When F-43m ZnTe(110) on P41212 TeO2(101) is calculated with r2SCAN+rVV10, the W_sep is 0.264 J/m^2, the minimum interfacial distance is 1.94 angstrom and the potential step due to the interface dipole is 0.587 eV.